Calculated properties

Calculations on the (11-20) face of CaGdCoNi3 (R3m) with r²SCAN yield a surface energy σ of 1.42 J/m^2. With r²SCAN-L, we obtain for WHf3Se8 (P-6m2) (on the lattice of WHf3S8) an electronic density of states near the Fermi level (within about 0.4 eV) of 0.207 states/eV per atom. Calculations on RbK2Ag3As2 (R-3m) with HSE06 yield a theoretical bandgap energy of 1.62 eV. Calculations on GeS on CdI2 with r²SCAN+rVV10 yield an interlayer binding energy per unit area of 13.1 meV/Å², an interlayer spacing of 3.52 angstrom and an interfacial dipole shift of 0.114 eV. With r²SCAN, we obtain for Ta3Mo (Cmmm) a ρλ along the worst axis of 8.78 ×10⁻¹⁶ Ω m². With r²SCAN+rVV10, we obtain for Rb4As2S5 (Cm) a ΔE_hull of 34 meV per atom, a cohesive energy (E_coh) of 3.24 eV atom⁻¹ and a volumetric mass density of 3.01 g/cm3. With r²SCAN, we obtain for Ca2Ag2Sn (P4/mbm) a CIELAB lightness of 80, a redness (a*) of 4, a CIELAB b* of 1 and a C* value in CIELAB color space of 4. Calculations on MnCoZn2 (I4/mmm) with r²SCAN yield a C11 of 248 GPa, a C12 of 13.0 GPa, a C13 of 97.6 GPa, a C33 of 156 GPa, a C44 of 110 GPa and a C66 of 24.9 GPa. Calculations on RhPd (I4_1/amd) with PBEsol yield a lowest zone-centre optic mode frequency (negative when imaginary) of 158.4 1/cm. Calculations on C9H24Ga2N2 (P2/c) with r²SCAN+rVV10 yield a C46 of -0.7 GPa. Calculations on Mg on Ba's site in BaMg(CO3)2 (R-3) (in the growth that favours it most) with r²SCAN with HSE06 band edges (remark: further charges may be stable) yield a charge-state +1 formation energy (EF at the VB maximum) of 0.63 eV and a charge-state 0 formation energy (EF at the VB maximum) of 2.05 eV. With r²SCAN+rVV10, we obtain for a film of TiO2(112) (I4_1/amd) on ZnO(11-20) a work of interfacial separation of 1.63 J/m^2, a smallest cross-interface atomic separation of 1.91 angstrom and an interface dipole (ID) of 1.20 eV.